First-principles data

With DFT-PBEsol, we obtain for the Mg<sub>2</sub>Au<sub>3</sub>Bi(101) surface in P4/mmm, no. 123 (6.3 Å film) a surface energy of 0.97 J/m2.

Calculations on Sr<sub>2</sub>SiTe<sub>2</sub>Se<sub>2</sub> in P2<sub>1</sub>/m, no. 11 with r2SCAN+rVV10 yield a m<sub>e</sub>* along c of 0.19 mₑ, an electron effective mass along b of 1.1 mₑ and a m<sub>e</sub>* (⊥ bc) of 1.6 mₑ.

With DFT-r2SCAN, we obtain for Au<sub>3</sub>InSn<sub>3</sub> in R-3, no. 148 a real part of the relative permittivity at 633 nm of -21 and an imaginary dielectric function ε<sub>2</sub>(633 nm) of 22.

Calculations on LaCO in C2/m, no. 12 with DFT-r2SCAN yield an electron Fröhlich coupling constant of 4.09, an E<sub>b</sub> (electron polaron) of 249 meV, a hole polaron coupling constant (Froehlich alpha) of 4.28, a hole-polaron binding energy E<sub>b</sub> of 263 meV and an average longitudinal optical (LO) phonon energy of 58 meV.

With r2SCAN+SOC, we obtain for a neutral antimony-on-arsenic antisite (site 2 of 3) in GaAlAsSb in P1, no. 1 (36-atom cell, from the pure elements) (remark: doubtful: it includes the strain energy of another functional's geometry) a defect formation enthalpy ΔH<sub>f</sub> of 0.55 eV.

With DFT-r2SCAN, we obtain for Ca8Mn15BeP16 in P3m1 a formation enthalpy of -0.97 eV per atom.

With DFT-HSE06, we obtain for a defect pair of a vacant gallium site and a hydrogen interstitial defect in monoclinic Ga<sub>2</sub>O<sub>3</sub> (remark: the host may rearrange around v_Ga–H_i(+1); v_Ga–H_i can rearrange into a lower defect) a transition level ε(+1/-1) measured from the VBM of 1.53 eV and a transition level ε(+1/-1) measured down from the CBM of 2.66 eV.

Calculations on NbBr<sub>4</sub> in C2/m, no. 12 with HSE06 + SOC yield a S (undoped, 900 K) of -766 μV/K.

Calculations on Sr<sub>2</sub>PdAg<sub>3</sub>Zn<sub>4</sub> in P-4m2, no. 115 with DFT-r2SCAN yield an abs. cross section per particle volume (small sphere in water, 400–700 nm) of 27 μm²/μm³ and an abs. cross section per particle volume (small sphere in water, 700–1350 nm) of 3.0 μm²/μm³.

With DFT-r2SCAN, we obtain for TiTa<sub>2</sub>Ir in P4<sub>2</sub>/mmc, no. 131 a magnetic moment per atom of 0.00 μB/atom.

Calculations on YZr<sub>5</sub>O<sub>12</sub> in P1, no. 1 with DFT-r2SCAN yield a formation enthalpy of -3.58 eV per atom.

With r2SCAN+U, we obtain for Ba<sub>2</sub>CoSi<sub>2</sub>O<sub>7</sub> in C2/c, no. 15 a Ba-site V<sub>zz</sub> of -6.30 ×10²¹ V/m², a Ba quadrupolar asymmetry parameter η<sub>Q</sub> of 0.63, an abs(C<sub>Q</sub>) for Ba of 36.0 MHz, a frequency of the uppermost Ba NQR line of 19.1 MHz, a Co-site V<sub>zz</sub> of -4.44 ×10²¹ V/m² and a Co quadrupolar asymmetry parameter η<sub>Q</sub> of 0.62.

With r2SCAN + SOC, we obtain for V<sub>2</sub>Te<sub>3</sub> in R-3c, no. 167 a magnetocrystalline anisotropy K of 4.20 MJ/m³, a magneto-crystalline anisotropy energy E<sub>MCA</sub> of 1.7 meV per magnetic atom, a μ₀H_K of 28 T, a hardness parameter κ of 6.11, a theoretical limit of the magnetic energy product (BH)_max of 28 kJ/m³ and a spin magnetization μ₀M of 0.38 T.

Calculations on ordered In<sub>0.6</sub>Al<sub>0.4</sub>Sb in R3m, no. 160 with WC (remark: doubtful: it includes the strain energy of another functional's geometry) yield a formation enthalpy of -0.09 eV per atom.

With DFT-r2SCAN, we obtain for a nickel substitutional on rhodium in CrFe<sub>4</sub>Rh in F-43m, no. 216 (1 in 4) an average DOS within approximately ±0.4 eV of the Fermi level of 0.903 states/eV per atom, a near-E<sub>F</sub> spin polarization of 27.32 %, a cell spin magnetic moment of 62.02 μB and a highest spin magnetic moment among all atomic sites of 3.319 μB.

With r2SCAN+rVV10, we obtain for CsSb<sub>2</sub>Se<sub>4</sub> in P-1, no. 2 a n(Cs 5p) per atom summed over filled states of 6.0, a cesium 5p band centre (filled states only, valence band top at zero) of -8.31 eV, a n(Sb 5s) per atom summed over filled states of 1.8, an antimony 5s band centre (filled states only, valence band top at zero) of -8.58 eV, a n(Sb 5p) per atom summed over filled states of 2.6 and a n(Se 4p) per atom summed over filled states of 4.5.

With DFT-r2SCAN, we obtain for CaRh<sub>2</sub>Zn<sub>4</sub> in P4<sub>2</sub>/mnm, no. 136 a volume per atom of 16.4 Å³ per atom.

Calculations on EuAg2SnSe4 in I222 with r2SCAN+rVV10 yield a volume per atom of 25.9 Å³ per atom.

With DFT-r2SCAN, we obtain for Mg<sub>3</sub>P<sub>2</sub> in P4<sub>2</sub>/nmc, no. 137 (at 600 K) a lattice contribution to the thermal conductivity of 2.6 W m⁻¹ K⁻¹, a lattice thermal conductivity κ<sub>pure</sub> of isotopically pure material of 2.6 W m⁻¹ K⁻¹, a lattice thermal conductivity κ<sub>L</sub> for 100 nm grains of 2.1 W m⁻¹ K⁻¹, a thermal diffusivity α (lattice only) of 1.4 mm²/s, a heat capacity at constant volume (C<sub>v</sub>) of 1.84 MJ/(m³ K) and a heat-capacity-weighted anharmonic phonon linewidth as a percentage of frequency of 3.8.

With r2SCAN+rVV10, we obtain for C<sub>14</sub>H<sub>10</sub>FNO<sub>2</sub> in P-1, no. 2 a ΔE<sub>hull</sub> of 246 meV/atom, an E<sub>coh</sub> of 5.31 eV per atom and a ρ of 1.58 g/cc.

With DFT-r2SCAN, we obtain for BaPt2Ga2 in P21/c a n(Ga 4p) per atom summed over filled states of 2.3 and a DOS-weighted average of E − E<sub>F</sub> over occupied Ga 4p states of -3.15 eV.

Calculations on Rb<sub>2</sub>Cu<sub>3</sub>NpF<sub>12</sub> in C2, no. 5 with r2SCAN+rVV10 yield a ΔE<sub>hull</sub> of 71 meV/atom, an E<sub>coh</sub> of 4.35 eV per atom, a ρ of 4.93 g/cc and a ΔH<sub>f</sub> (incl. SOC) of -2.695 eV per atom.

With DFT-HSE06, we obtain for a neutral nitrogen self-interstitial in CrTi<sub>2</sub>NbN<sub>4</sub> in R3m, no. 160 (32-atom cell) a highest spin magnetic moment among all atomic sites of 2.459 μB.

Calculations on Hg<sub>4</sub>Zn<sub>3</sub>Te<sub>7</sub> in R3m, no. 160 (R3m order with 43% unlike pairs) with PET-OMAD-S (machine-learned potential) yield a volume per atom of 31.7 Å³ per atom.